{"compound": "ordered In0.75Ga0.25Br", "space_group": "Pmm2, No. 25", "method": "r2SCAN+rVV10", "unit-cell volume [Å³]": 240.0, "number of atoms in the cell": 8}